Computed values

| formula | symmetry | case | method | result |
|---|---|---|---|---|
| La2NiAu3Sn4 intermetallic | P-4m2 | - | r2SCAN | reflectivity (450 nm) 48 %; reflectivity (550 nm) 52 %; reflectivity (633 nm) 55 %; reflectivity (650 nm) 56 % |
| ZrTaGa intermetallic | P4/nmm | - | r2SCAN | real part of the relative permittivity at 633 nm -0.80; Im(ε) at 633 nm 16 |
| Ca2Au4Zn3Sn | P-4m2 | - | r2SCAN | elastic constant C11 86.5 GPa; elastic constant C12 62.0 GPa; elastic constant C13 81.8 GPa; elastic constant C33 111 GPa; elastic constant C44 18.0 GPa; elastic constant C66 15.5 GPa |
| GdFe6Sn6 intermetallic | Cmcm | - | r2SCAN | formation enthalpy -0.07 eV per atom |
| MgZr3Pd12 intermetallic | P4/mmm | - | r2SCAN | V/N 15.8 Å3/atom |
| lanthanum scandium rhodium oxide (La2ScRhO6) | P2_1/c | p-type carriers | HSE06+SOC | maximum S²σ/τ at 300 K 9.5 ×10¹⁰ W/(m K² s); maximum S²σ/τ at 600 K 15 ×10¹⁰ W/(m K² s); maximum S²σ/τ at 900 K 17 ×10¹⁰ W/(m K² s) |
| thallium scandium oxide (Tl3ScO3) | C2/m | - | r2SCAN | theoretical minimum direct energy gap 1.34 eV |
| Ca2NiPd3Ga4 intermetallic | P-4m2 | - | r2SCAN | principal EFG component Vzz at the Ca site 1.12 ×10²¹ V/m²; Ca-site field-gradient asymmetry parameter 0.17; magnitude of e²qQ/h at the Ca site 1.10 MHz; highest zero-field quadrupole resonance frequency of the Ca nuclei 0.235 MHz; principal EFG component Vzz at the Ni site -0.81 ×10²¹ V/m²; Ni-site field-gradient asymmetry parameter 0.00 |